DFT results

crystal	space group	case	method	remark	result	measured
cubic CdSe(110) with a CrB₄(001) overlayer	-	-	r²SCAN+rVV10	-	shortest distance across 2.08 Å; interface dipole 0.13 eV	-
Ba₃GeO₅	P4̄3m, no. 215	-	DFT (r2SCAN)	-	shear modulus 25.1 GPa; Young's modulus 67.9 GPa; Poisson ratio 0.35; density 5.43 g/cm³; hydrostatic bulk modulus 76.9 GPa; universal anisotropy index 0.47	Ba3GeO5 (tetragonal): density 5.79 g/cm³
ZnGa₆Al₂	P6̄m2, no. 187	-	DFT (r2SCAN)	-	electrons per atom (filled shells, Zn 3d) 10; band centre from the Fermi level (filled shells, Zn 3d) -7.73 eV; electrons per atom (filled shells, Ga 4s) 1.2; band centre from the Fermi level (filled shells, Ga 4s) -5.36 eV; electrons per atom (filled shells, Ga 4p) 1.9; band centre from the Fermi level (filled shells, Ga 4p) -4.46 eV	-
Ga₅As₃Te₃	Pc, no. 7	-	DFT (r2SCAN)	-	energy of formation -0.4 eV per atom	-
TaVPd₂Si₄	P4/mmm, no. 123	-	hybrid DFT (HSE06)	-	lowest optical phonon at the zone centre (negative if imaginary) -45.58 cm⁻¹	-
Ba₂FeTiO₆	Fm3̄m, no. 225	-	r²SCAN+U	-	net moment 0.4 μB per atom	-
Ba3NF3	P21/m	electrons	HSE06 with spin–orbit coupling	-	Seebeck coefficient at 300 K (doping 1e+18 per cm³) -510 μV/K; Seebeck coefficient at 300 K (doping 1e+19 per cm³) -312 μV/K; Seebeck coefficient at 300 K (doping 1e+20 per cm³) -123 μV/K; Seebeck coefficient at 300 K (doping 1e+21 per cm³) -27 μV/K	-
W₂TiMoSe₈	Pmm2, no. 25	-	r²SCAN+rVV10	-	volume 21 Å³ per atom	-
Ba₂Fe₂Zn₂As₃P	P4mm, no. 99	-	DFT (r2SCAN)	-	net moment 0.0 μB per atom	-
Sc₄GaO	Cmcm, no. 63	-	DFT (r2SCAN)	-	density 4.16 g/cm³; energy above competing phases 99 meV/atom; cohesive energy 4.90 eV/atom; states at Fermi level 0.64 per eV per atom	-
Ba₂Zn₄SnSi₃	P4̄m2, no. 115	-	DFT (r2SCAN)	-	calculated band gap with spin-orbit coupling 0.00 eV	-
Cs₂AuBr	P4/mmm, no. 123	in the unit cell of Cs₂AuCl	DFT (LDA)	-	calculated smallest direct gap 2.552 eV	-
HfNiRh₄Zn₂	P4/mmm, no. 123	-	r²SCAN with spin–orbit coupling	-	orbital moments (spins along c, Hf) -0.005 μB; orbital moments (spins along c, Ni) 0.097 μB; orbital moments (spins along a, Ni) 0.091 μB	-
Y₂Rh₅InSi₂	P4/mbm, no. 127	-	DFT (r2SCAN)	-	mean Bader basin volume (Y) 14.0 Å³; mean Bader basin volume (Rh) 19.7 Å³; mean Bader basin volume (In) 18.0 Å³; mean Bader basin volume (Si) 11.0 Å³	-
Hf₂CrMn	Fm3̄m, no. 225	-	SevenNet-l3i5 (machine-learned potential)	-	longitudinal speed of sound in a polycrystal 3.808 km/s; transverse speed of sound in a polycrystal 1.137 km/s; elastic Debye temperature 151.2 K	-
CsRh₃O₆(101)	C2/m, no. 12	-	DFT (r2SCAN)	-	surface energy 0.9 J/m²	-
AgNi₂CoF₈	Cmmm, no. 65	-	r²SCAN+U	-	mean Bader charge (Ag) 1.22 e; mean Bader charge (Ni) 1.52 e; mean Bader charge (Co) 1.65 e; mean Bader charge (F) -0.74 e	-
AlHBr₄	C2/c, no. 15	-	hybrid DFT (HSE06)	-	calculated layer band gap 4.99 eV	-
CsRb3Cd2Pb2	Pm	-	r²SCAN with spin–orbit coupling	-	r2SCAN gap with the coupling 0.30 eV	-
V₃Ni₅Sb₅	C2, no. 5	Sb-121 Moessbauer spectrometry	DFT (r2SCAN)	-	mean isomer shift against InSb 1.79 mm/s	-
MgBeSi₂P₄	I4̄, no. 82	P vacancy	hybrid DFT (HSE06)	further charges may be stable	transition level above valence band (+3/+1) 0.05 eV; transition level below conduction band (+3/+1) 1.92 eV; transition level above valence band (+1/0) 0.90 eV; transition level below conduction band (+1/0) 1.08 eV; transition level above valence band (0/-1) 1.38 eV; transition level below conduction band (0/-1) 0.59 eV	-
Gd3SbO7	Cmcm	-	r²SCAN, with HSE06's ε∞	-	highest vibration at Γ, with the longitudinal shift 770 cm⁻¹; width of negative permittivity between 770 and 1250 cm⁻¹ 0 cm⁻¹	-
BaNiTiO₄	P1̄, no. 2	-	r²SCAN+U	-	largest atomic moment 1.65 μB; magnetisation 0.00 T; lead of parallel spins over the best other order -69 meV per magnetic atom	-
AuBe₁₂	I4/mmm, no. 139	-	DFT (r2SCAN)	-	unscreened plasma energy of free electrons 4.76 eV; least unscreened plasma energy over polarisations 4.48 eV; lowest plasmon 19.17 eV; sunlight absorbed by an opaque piece 45 %; daylight through a 10 nm film 29 %; width of hyperbolic range 0.00 eV	-